First-principles data

1. L10 CoPt (No. 123): r²SCAN particle elongation (Gibbs–Wulff construction) 1.02, ECS flatness 1, area-weighted mean surface energy from the Wulff construction 1.946 J m-2, formation energy of a 5 nm nanoparticle 0.072 eV atom⁻¹, sphericity of the Wulff shape 0.94
2. Hg1 Pb1 Se6 Sn4 (No. 10), +2% (010) biaxial strain: r²SCAN maximum distance from Pb to its first-shell neighbors 3.119 Å, (010) out-of-plane strain -1.824 %